{"formula": "CuMnV₂Te₇", "sg": "C2, no. 5", "xc": "r²SCAN+rVV10", "remark": "another spin order may be lower", "total spin moment per formula unit [μB]": 4.95}
{"formula": "KTbS₂", "sg": "R3̄m, no. 166", "xc": "DFT-PBEsol", "remark": "other calculations of this phase find no net moment", "magnetic moment [μB per formula unit]": 6.0}
{"formula": "ErTi3Bi4", "sg": "Fmmm", "xc": "DFT-PBE", "remark": "4f moments left out", "magnetic moment per formula unit [μB]": 0.00}
{"formula": "monoclinic cobalt monogermanide", "sg": "C2/m, no. 12", "xc": "DFT (r2SCAN)", "net magnetic moment [μB/formula unit]": 0.00}
{"formula": "KNaRhH₅", "sg": "Pmmm, no. 47", "xc": "DFT (r2SCAN)", "total magnetic moment [μB per formula unit]": 0.00}
{"formula": "Si₁₅C₁₆P", "sg": "I4̄3m, no. 217", "xc": "DFT (r2SCAN)", "magnetic moment per formula unit [μB]": 0.00}
{"formula": "SrCu₂GeSe₄", "sg": "Ama2, no. 40", "xc": "DFT (r2SCAN)", "total magnetic moment [μB/formula unit]": 0.00}
{"formula": "NaTaMoO₆", "sg": "Cm, no. 8", "xc": "r²SCAN+rVV10", "total spin moment per formula unit [μB]": 0.00}
{"formula": "Ni₃Ga₃Sn", "sg": "P3̄m1, no. 164", "xc": "DFT (r2SCAN)", "total magnetic moment per formula unit [μB]": 0.00}
{"formula": "ZrTaFe₇", "sg": "Cm, no. 8", "xc": "DFT (r2SCAN)", "remark": "another spin order may be lower", "net magnetic moment [μB/formula unit]": 14.26}
{"formula": "WRhCoCu", "sg": "F4̄3m, no. 216", "xc": "DFT (LDA)", "remark": "doubtful", "total magnetic moment per formula unit [μB]": 0.00}
{"formula": "trirutile LiFe₂F₆", "sg": "P4₂/mnm, no. 136", "xc": "r²SCAN+U", "total spin moment [μB/formula unit]": 0.00}
{"formula": "MgTi₄Co₅", "sg": "R3̄m, no. 166", "xc": "r²SCAN+rVV10", "magnetic moment [μB per formula unit]": 3.02}
{"formula": "AcPt2Zn4", "sg": "P42/mnm", "xc": "DFT (r2SCAN)", "magnetic moment [μB per formula unit]": 0.00}
{"formula": "InAl3Sb4", "sg": "Pmc21", "xc": "DFT (r2SCAN)", "total magnetic moment [μB per formula unit]": 0.00}
{"formula": "titanium dichloride", "sg": "Pc, no. 7", "xc": "r²SCAN+U+rVV10", "net magnetic moment [μB per formula unit]": 0.00}
{"formula": "Sr₃SbP", "sg": "P2₁/c, no. 14", "xc": "r²SCAN+rVV10", "net magnetic moment [μB per formula unit]": 0.00}
{"formula": "Y₂Cr₄Al₃C₃", "sg": "C2/c, no. 15", "xc": "DFT (r2SCAN)", "magnetic moment [μB/formula unit]": 0.00}
{"formula": "Ga₂GeSe", "sg": "P4̄m2, no. 115", "xc": "r²SCAN+rVV10", "net moment per formula unit [μB]": 0.00}
{"formula": "sodium orthovanadate", "sg": "R3c, no. 161", "xc": "DFT (r2SCAN)", "total spin moment [μB per formula unit]": 0.00}
{"formula": "RbPuO₄", "sg": "P4/mmm, no. 123", "xc": "DFT (r2SCAN)", "total spin moment [μB per formula unit]": 0.00}
{"formula": "BaReF₆", "sg": "R3̄, no. 148", "xc": "DD-RSH-CAM", "remark": "other calculations of this phase find no net moment", "magnetic moment [μB/formula unit]": 3.00}
{"formula": "ZrTiNb₂I₁₂", "sg": "C2/m, no. 12", "xc": "HSE06+D3(BJ)", "remark": "another spin order may be lower", "magnetic moment per formula unit [μB]": 4.0}
{"formula": "Ga₂Si₂O₇", "sg": "P1̄, no. 2", "xc": "DFT (r2SCAN)", "magnetic moment [μB/formula unit]": 0.00}
{"formula": "Fe2CoNiB4", "sg": "Cm", "xc": "DFT (r2SCAN)", "remark": "doubtful; another spin order may be lower", "total magnetic moment [μB per formula unit]": 2.09}
{"formula": "NiGeF₆", "sg": "R3̄, no. 148", "xc": "DFT (LDA)", "remark": "other calculations of this phase find no net moment", "total magnetic moment [μB/formula unit]": 2.0}
{"formula": "Ca₂ScInSe₅", "sg": "P3̄m1, no. 164", "xc": "DFT (r2SCAN)", "total magnetic moment [μB per formula unit]": 0.00}
{"formula": "NaTi₄Co₃O₁₂", "sg": "Immm, no. 71", "xc": "PBE+U", "remark": "another spin order may be lower", "magnetic moment [μB/formula unit]": 2.02}
{"formula": "Sr₂CrBr₆", "sg": "P2₁/c, no. 14", "xc": "r²SCAN+U+rVV10", "total spin moment [μB per formula unit]": 4.00}
{"formula": "Li₂VCrO₄", "sg": "C2/m, no. 12", "xc": "DFT (LDA)", "net moment per formula unit [μB]": 0.00}
{"formula": "Li2GeO3", "sg": "Cmc21", "xc": "DFT (r2SCAN)", "magnetic moment [μB/formula unit]": 0.00}
{"formula": "SrMn₂O₅", "sg": "C2, no. 5", "xc": "DFT (r2SCAN)", "remark": "another spin order may be lower", "total magnetic moment [μB/formula unit]": 6.13}